Calculations on the 121Sb Mössbauer spectrum of Ni12SiSb3 (P4/mmm) with r2SCAN meta-GGA yield an average isomer shift relative to InSb of 3.00 mm/s.
With r2SCAN meta-GGA, we obtain for rhombohedral Ba6PtCu (R-3) an elastic tensor component C11 of 22.4 GPa, an elastic tensor component C12 of 6.9 GPa, an elastic tensor component C13 of 7.0 GPa, an elastic tensor component C33 of 27.4 GPa, an elastic tensor component C44 of 6.5 GPa and an elastic tensor component C14 of -1.5 GPa.
With r2SCAN+U, we obtain for monoclinic Li2FeF5 (C2/c) (300 K) a lattice thermal conductivity κL of 2.2 W m⁻¹ K⁻¹, a lattice thermal conductivity κ_pure of isotopically pure material of 2.2 W m⁻¹ K⁻¹, a polycrystalline lattice thermal conductivity (100 nm grain size) of 1.9 W m⁻¹ K⁻¹, a lattice thermal diffusivity of 0.66 mm²/s, a CV of 3.26 MJ/(m³ K) and a heat-capacity-weighted anharmonic phonon linewidth as a percentage of frequency of 7.0.
Calculations on MnOF (C2/m) with r2SCAN+U and HSE06 yield a total (electronic + ionic) dielectric constant of 9.7.